Computed values

Task: estimate the r²SCAN result for LaRhS (P-6m2).
Answer: energy above hull 112 meV/atom, cohesive energy 5.64 eV/atom, states at Fermi level 0.10 per eV per atom, unenhanced Sommerfeld coefficient 0.66 mJ/(mol K²) and density 7.63 g/cm³

Q: What does PBEsol+DMFT give for a (100)-oriented film of BW (approximately 10 Å thick, with V on the outermost W sites)?
A: The electronic heat capacity coefficient γ is 4.614 mJ/(mol K²).

Q: What does r²SCAN give for CuGe3Se4 (No. 31)?
A: The energy above hull is 124 meV/atom, the cohesive energy is 3.34 eV/atom, the states at Fermi level is 0.20 per eV per atom, the unenhanced Sommerfeld coefficient is 3.68 mJ/(mol K²) and the density is 5.40 g/cm³.

Q: What does r²SCAN give for GeMo (No. 129)?
A: The lowest optical phonon at the zone centre (negative if imaginary) is 161.9 cm⁻¹, the mean linear thermal expansion coefficient at 300 K is 7.979 10⁻⁶/K, the mean Grüneisen parameter at 300 K is 1.857, the heat capacity at constant pressure at 300 K is 47.46 J/(mol K) and the entropy at 298.15 K is 57.92 J/(mol K).